Calculated properties

Hf2N2Se [Immm] by r²SCAN => electron mass (along b) 0.32 m_e, electron mass (along a) 0.38 m_e
Hf4Ag3Au [P4mm, no. 99] by r²SCAN => mean Bader charge (Hf) 0.84 e, mean Bader charge (Ag) -0.70 e, mean Bader charge (Au) -1.25 e
a-Si0.39La0.31Zr0.3O1.845 by r²SCAN (remark: a learned potential made the glass) => static dielectric constant 15.253
Ca3Mg4 [P63/m] by r²SCAN => colour CIELAB (L*) 92, colour CIELAB (a*) -2, colour CIELAB (b*) 7, colour CIELAB (C*) 8
Ba2CdUS5 [Cmc21] by r²SCAN+rVV10 => electron mass (along a) 3.6 m_e, electron mass (along b) 27 m_e, electron mass (along c) 29 m_e
Ba3GeS5 [Pnma, no. 62] by BEEF-vdW => formation energy -1.70 eV/atom
Ca5Ge2As [I4/mcm, no. 140] by r²SCAN => field gradient Vzz (Ge) 13.2 ×10²¹ V/m², field gradient's asymmetry (Ge) 0.28, quadrupole coupling size (Ge) 62.6 MHz, highest NQR line (Ge) 10.4 MHz, field gradient Vzz (As) 1.56 ×10²¹ V/m²
C2H4LiO5P [P21/c, no. 14] by r²SCAN+rVV10 => calculated band gap 5.69 eV
Hf3TiPd2 [P4mm, no. 99], (110)-oriented surface, 9.1-Å-thick slab by r²SCAN+SOC => calculated band gap 0.00 eV
Pb4GeTeS4 [R3m, no. 160] by r²SCAN shifted to the HSE06 gap + spin-orbit coupling => refractive index at long wavelengths 4.59, electronic permittivity 21.0, refractive index at 589 nm 4.91, birefringence at long wavelengths 0.096, birefringence at 589 nm 0.248, onset of direct absorption at 1 per μm 0.53 eV
Sr2BiInS5 [Cmc21, no. 36] by r²SCAN+rVV10 => nearest neighbours (In–S) 2.41 Å, nearest neighbours (Bi–S) 2.61 Å, nearest neighbours (Sr–S) 3.02 Å
takedaite (Ca3(BO3)2), (10-11)-oriented surface, O-terminated, with CaBO beneath, from the bulk band edges by HSE06 => surface ionization energy 4.79 eV
Ba2Ag5BiSe6 [C2/m, no. 12] by PBEsol => volume 24.9 Å³/atom
RaLaBr5 [C2/c, no. 15] by r²SCAN+rVV10 => distance to the next valence band 0.25 eV
BaGeSi3O9 [P-6c2, no. 188] by r²SCAN => density 4.03 g/cm³, energy above competing phases -18 meV/atom, cohesive energy 6.09 eV/atom
Cd2SeTe(001)–PdSi interface by r²SCAN => interface energy 0.48 J/m²
V2AlC MAX phase by r²SCAN+D3 => elastic constant C33 361 GPa, elastic constant C44 166 GPa, elastic constant C66 136 GPa
Eu3Ag2 [P4/mbm], (110) surface, ending in half a plane of Eu over Eu by r²SCAN => outer atoms move out from slab middle (Eu) 0.00 Å
Ta2Nb3VC3 [P3m1, no. 156], neutral Nb-on-Ta antisite defect (site 2 of 2), supercell of 36 atoms by LDA => density of states within about 0.4 eV of the Fermi level 0.505 states/eV per atom
K2SrSnCl6 [R3, no. 146] by r²SCAN+rVV10 => electrons per atom (filled shells, K 3p) 6.0, band centre from the valence band top (filled shells, K 3p) -12.34 eV, electrons per atom (filled shells, Sn 5s) 1.9, band centre from the valence band top (filled shells, Sn 5s) -4.26 eV, electrons per atom (filled shells, Sn 5p) 1.3, electrons per atom (filled shells, Cl 3p) 5.7
K2AuI [P21/m, no. 11] by r²SCAN+rVV10 => field gradient Vzz (I) 4.29 ×10²¹ V/m², field gradient's asymmetry (I) 0.32, quadrupole coupling size (I) 71.4 MHz, highest NQR line (I) 21.0 MHz
BaCu2S2 [Pnma, no. 62], (001)-oriented surface, 5.1-Å-thick slab by r²SCAN+D4 => surface electron affinity 2.89 eV
Zr3HgO [Cmcm, no. 63] by r²SCAN => magnetic moment 0.00 μB/atom
Pb4HgSTe4 [R3m, no. 160] by PBEsol => formation energy -0.15 eV/atom